First-principles data

r2SCAN+rVV10 predicts that SbSI (space group C2/m, No. 12) has a cell volume V of 365.2 Å³, a number of atoms in the cell of 12 and a volume per atom of 30.43 Å³. PBEsol gives MnZnSc4Se8 (space group F-43m) a unit cell volume of 1307 Å³ and a number of atoms in the cell of 56. rev-vdW-DF2 gives PbSe (space group Cmcm, No. 63) a unit cell volume of 229.8 Å³ and a number of formula units Z of 4. r²SCAN gives MoPt4Ni3 (space group I4/mmm, No. 139) a volume of the unit cell of 217.1 Å³ and a number of atoms in the cell of 16. vdW-DF3-opt2 predicts that BiTe (space group Fm-3m, No. 225) has a cell volume V of 268.2 Å³ and a number of formula units Z of 4. PET-OMAD-S (machine-learned potential) gives SrCaSnGeSe4 (space group P1, No. 1) a conventional cell volume of 642.4 Å³ and a number of atoms in the cell of 24. PBEsol predicts that YSc3As3S (space group Amm2, No. 38) has a cell volume V (Z = 2) of 321.5 Å³. PET-OMAD-S (machine-learned potential) predicts that Hf2ZrGeSi2N8 (space group C2, No. 5) has a cell volume V (Z = 2) of 333.1 Å³ and a volume per atom of 11.90 Å³. PBEsol gives CaAg2S2 (space group P-3m1, No. 164) a unit cell volume of 99.13 Å³ and a number of formula units Z of 1. PBE+rVV10L predicts that HfRuCoNi (space group F-43m, No. 216) has a conventional cell volume of 225.4 Å³, a number of atoms in the cell of 16 and a volume per atom of 14.09 Å³. r2SCAN+rVV10 gives SrHgSn2P2 (space group P-3m1, No. 164) a unit cell volume of 158.0 Å³, a number of formula units Z of 1 and a volume per atom of 26.33 Å³. PBE predicts that WAl5 (space group P6322) has a unit cell volume (12 atoms) of 185.6 Å³. GFN1-xTB (tight binding) predicts that CoRu8 (space group C2/m, No. 12) has a volume of the unit cell of 244.8 Å³, a number of atoms in the cell of 18 and a volume per atom of 13.60 Å³. HSE06 gives Ga2AlP2Sb (space group Cm, No. 8) a unit-cell volume of 275.0 Å³ and a number of formula units Z of 2. HSE06 predicts that K3GaO3 (space group C2/m) has a unit cell volume (28 atoms) of 504.8 Å³. r²SCAN predicts that PbSn (space group Pmna, No. 53) has a unit cell volume of 308.8 Å³ and a number of formula units Z of 4.